Computed values

- Zr4N (Cmmm): MS-PBEl volume of the unit cell (10 atoms) 195.8 Å³
- SrCaYAgSe4 (P2/m): vdW-DF cell volume V (8 atoms) 224.1 Å³
- NbCu2Co (P4/mmm): LDA volume of the unit cell (Z = 1) 49.22 Å³, volume per atom 12.30 Å³
- BeZn3Te3S (Cm): GGA-PBEsol unit cell volume 382.9 Å³, number of atoms in the cell 16
- BaPb4Te5 (Immm): WC unit cell volume 709.0 Å³, number of atoms in the cell 20, volume per atom 35.45 Å³
- Ca3Fe2O4Br2 (I4/mmm): r2SCAN+rVV10 unit-cell volume (22 atoms) 346.9 Å³, volume per atom 15.77 Å³
- Hf2AlSi2 (Immm): r²SCAN cell volume V (Z = 2) 165.9 Å³
- BiSbSeTe2 (P2/m): r2SCAN+rVV10 cell volume 320.3 Å³, number of atoms in the cell 10, volume per atom 32.03 Å³
- beryllium diphosphide (BeP2) (C2/c): r2SCAN+rVV10 conventional cell volume (48 atoms) 753.1 Å³
- Li2SrGeTe4 (I-42m): r2SCAN+rVV10 unit cell volume (Z = 2) 481.6 Å³, volume per atom 30.10 Å³
- PbBiFeS4 (Imm2): r²SCAN cell volume 333.2 Å³, number of formula units Z 2
- HfMo31S64 (P-6m2): r2SCAN+rVV10 unit cell volume 1738 Å³, number of formula units Z 1
- TiRu2Ga (P4/mmm): GGA-PBE volume of the conventional unit cell (Z = 1) 56.66 Å³
- Cs2HgBr (Cmcm): optB88-vdW cell volume (16 atoms) 814.8 Å³
- LuBi3(AsO4)4 (P-4m2): r²SCAN conventional cell volume 331.4 Å³, number of atoms in the cell 24
- Ca4NiCo3 (Pmm2): MACE-MPA-0 (machine-learned potential) unit cell volume 181.9 Å³, number of atoms in the cell 8
- LaNi4Sn (Cmmm): vdW-DF3-opt1 unit cell volume (Z = 2) 187.5 Å³
- RbPb3O3F3 (R3): r2SCAN+rVV10 cell volume (hexagonal axes) 555.3 Å³, number of formula units Z 3
- BaMgAlSn2 (I-4m2): HISS volume of the unit cell (10 atoms) 280.9 Å³, volume per atom 28.09 Å³
- InGa3AsP3 (Amm2): PET-OMat-S (machine-learned potential) cell volume V 367.7 Å³, number of atoms in the cell 16
- Na2ZnSiSe4 (I-4): r2SCAN+rVV10 conventional cell volume 399.5 Å³, number of formula units Z 2
- Zn3In4Te9 (C2): r2SCAN+rVV10 unit-cell volume (32 atoms) 1052 Å³, volume per atom 32.87 Å³
- La2FeRhGe4 (Amm2): r²SCAN volume of the conventional unit cell (16 atoms) 326.7 Å³
- Ta3B4 (Immm): r²SCAN unit-cell volume 144.2 Å³, number of formula units Z 2, volume per atom 10.30 Å³
- IrPTe (P213): r²SCAN cell volume V (12 atoms) 223.0 Å³
- BiSF (Pnma): rVV10 cell volume (12 atoms) 234.3 Å³
- zinc carbodiimide (ZnCN2) (I-42d): r2SCAN+rVV10 volume of the unit cell (Z = 8) 409.9 Å³, volume per atom 12.81 Å³
- ZnAsSe3 (R-3): r2SCAN+rVV10 volume of the conventional unit cell (hexagonal axes, Z = 6) 711.9 Å³
- Zr2Cu6P5 (R-3m): r²SCAN volume of the conventional unit cell (hexagonal axes) 583.4 Å³, number of formula units Z 3
- Y3Au3Ag3InGa2 (Imm2): r²SCAN unit cell volume (Z = 2) 480.1 Å³
- TaIrRhIn (I-4m2): GGA-PBEsol unit-cell volume (Z = 2) 126.8 Å³, volume per atom 15.85 Å³
- Zn2SnSiP4 (I-4): r²SCAN unit-cell volume 331.2 Å³, number of formula units Z 2